We ran DFT (PBEsol) on CaGaIn5 (space group P4/mmm) and found that its unit cell volume (7 atoms) is 175.5 Å³ and its volume per atom is 25.07 Å³.

When Zr<sub>8</sub>As<sub>3</sub>P (space group No. 107) is calculated with DFT (r2SCAN), the unit cell volume is 468.1 Å³ and the number of formula units Z is 2.

We ran hybrid DFT (HSE06) on Hf<sub>3</sub>YN<sub>5</sub> (space group No. 63) and found that its unit-cell volume is 450.7 Å³ and its number of formula units Z is 4.

When Fe2Co2PtNi (space group Amm2) is calculated with DFT (PBE), the unit cell volume (24 atoms) is 291.9 Å³.

We ran DFT (r2SCAN) on Ru<sub>2</sub>CaP<sub>2</sub> (space group No. 139) and found that its unit cell volume (Z = 2) is 161.6 Å³ and its volume per atom is 16.16 Å³.

We ran DFT (r2SCAN) on Hf<sub>24</sub>PbSi<sub>7</sub>O<sub>64</sub> (space group No. 111) and found that its cell volume is 1023 Å³ and its number of formula units Z is 1.

When KCrFeP2 (space group P4/nmm) is calculated with DFT (r2SCAN), the volume of the unit cell (Z = 2) is 204.3 Å³ and the volume per atom is 20.43 Å³.

When Cu<sub>3</sub>YB<sub>2</sub> (space group No. 191) is calculated with PET-OMat-S (machine-learned potential), the unit cell volume (Z = 1) is 71.67 Å³.

When Ta<sub>3</sub>Ga<sub>9</sub>Ca<sub>8</sub>BaSi<sub>6</sub>O<sub>42</sub> (space group No. 5) is calculated with r2SCANh, the unit cell volume is 1721 Å³, the number of atoms in the cell is 138 and the volume per atom is 12.47 Å³.

We ran hybrid DFT (HSE06) on Ti<sub>6</sub>C (space group No. 65) and found that its volume of the unit cell (Z = 2) is 216.8 Å³.

We ran DFT (r2SCAN) on Sn<sub>2</sub>Ir<sub>3</sub>Sr (space group No. 191) and found that its unit cell volume (Z = 1) is 122.0 Å³ and its volume per atom is 20.34 Å³.

We ran r2SCAN+rVV10 on Ta<sub>2</sub>TiSi<sub>2</sub> (space group No. 127) and found that its unit cell volume is 153.0 Å³ and its number of formula units Z is 2.

We ran r2SCAN+rVV10 on Mo<sub>2</sub>CrTe<sub>6</sub> (space group No. 12) and found that its volume of the unit cell (18 atoms) is 460.4 Å³ and its volume per atom is 25.58 Å³.

When Ga<sub>2</sub>CrAs<sub>2</sub> (space group No. 72) is calculated with DFT (PBEsol), the cell volume V (20 atoms) is 339.9 Å³ and the volume per atom is 16.99 Å³.

When SnGaAgO<sub>2</sub> (space group No. 29) is calculated with r2SCAN+rVV10, the unit-cell volume (80 atoms) is 1171 Å³ and the volume per atom is 14.64 Å³.

When Co<sub>2</sub>Ti<sub>2</sub>Dy (space group No. 69) is calculated with DFT (r2SCAN) (remark: doubtful: the cell isn't fully relaxed), the cell volume (20 atoms) is 334.4 Å³.

When EuCd2P2 (space group P-3m1, No. 164) is calculated with SevenNet-0 (machine-learned potential), the cell volume V (5 atoms) is 118.0 Å³ and the volume per atom is 23.60 Å³.

When CuAc<sub>2</sub> (space group No. 12) is calculated with r2SCAN+rVV10, the conventional cell volume is 395.2 Å³ and the number of atoms in the cell is 12.

We ran B3LYP on Ga<sub>3</sub>Ce<sub>3</sub>Ge<sub>2</sub>O<sub>10</sub>S<sub>3</sub> (space group No. 190) and found that its unit cell volume (Z = 2) is 683.3 Å³ and its volume per atom is 16.27 Å³.

When CeHg2In3Cl6 (space group C2/m, No. 12) is calculated with r2SCAN+U, the volume of the unit cell (24 atoms) is 794.4 Å³.

We ran DFT (r2SCAN) on Pd<sub>2</sub>SrAs<sub>2</sub> (space group No. 139) and found that its volume of the conventional unit cell is 198.8 Å³, its number of formula units Z is 2 and its volume per atom is 19.88 Å³.

We ran MACE-MPA-0 (machine-learned potential) on BiPd<sub>5</sub>Mg<sub>4</sub> (space group No. 123) and found that its conventional cell volume (10 atoms) is 172.6 Å³ and its volume per atom is 17.26 Å³.

When TiHf<sub>2</sub>S<sub>4</sub>Se<sub>2</sub> (space group No. 8) is calculated with rVV10, the unit cell volume is 410.0 Å³, the number of formula units Z is 2 and the volume per atom is 22.78 Å³.

We ran DFT (LDA) on CuPdRhTi (space group No. 47) and found that its cell volume is 52.41 Å³ and its number of formula units Z is 1.

When Co7Pt3 (space group C2/m) is calculated with r2SCAN+rVV10, the conventional cell volume (Z = 2) is 246.0 Å³ and the volume per atom is 12.30 Å³.

We ran DFT (PBEsol) on ZrIn3 (space group I4/mmm) and found that its cell volume V (8 atoms) is 174.5 Å³ and its volume per atom is 21.81 Å³.

We ran DFT (PBEsol) on Sr<sub>5</sub>N<sub>2</sub>S<sub>2</sub> (space group No. 12) and found that its volume of the unit cell is 441.4 Å³, its number of formula units Z is 2 and its volume per atom is 24.52 Å³.

When Li2ZrBr4Cl2 (space group C2/c) is calculated with DFT (r2SCAN), the volume of the conventional unit cell is 972.4 Å³, the number of formula units Z is 4 and the volume per atom is 27.01 Å³.

When Cu<sub>4</sub>OSe (space group No. 36) is calculated with r2SCAN+rVV10, the unit cell volume (24 atoms) is 357.4 Å³.

When BaC4CaN4S4 (space group C2) is calculated with hybrid DFT (HSE06), the unit cell volume is 568.3 Å³ and the number of formula units Z is 2.

When Au<sub>6</sub>Si<sub>2</sub>O<sub>7</sub> (space group No. 13) is calculated with DFT (PBEsol), the volume of the conventional unit cell is 413.3 Å³ and the number of atoms in the cell is 30.

We ran DFT (PBEsol) on Li2IrGa (space group F-43m) and found that its volume of the unit cell is 210.2 Å³ and its number of atoms in the cell is 16.